DFT results

- Mo2Be17 (P63/mmc): r2SCAN formation energy -0.14 eV per atom
- C₁₈H₁₃BF₂N₂O₃ (P1̄): r2SCAN+rVV10 formation energy -0.33 eV per atom
- Rh₈Pt (I4/mmm): PBEsol formation energy -0.01 eV per atom
- Hf₉W₄B (P6₃/mmc): r2SCAN formation energy -0.17 eV per atom
- RbLi₆OsO₆ (R3̄m): r2SCAN formation energy -1.85 eV per atom
- Ca₃OTe₂ (C2/c): r2SCAN+rVV10 formation energy -2.32 eV per atom
- sulphur (S) (C222₁): r2SCAN+rVV10 formation energy 0.03 eV per atom [lab value: S (monoclinic, P21/c): formation enthalpy = 0.3 kJ/mol (298 K, relative to rhombic S)]
- Ta5Cr4Fe (P4/mmm): r2SCAN formation energy 0.04 eV per atom